Calculated properties

Within DFT-r2SCAN, Ca2Ni4RhSb3 (P-4m2, tetragonal) is found to have a Sb 5p orbital occupancy per atom of 4.0 and a mean energy of the filled antimony 5p states measured from the Fermi level of -3.80 eV.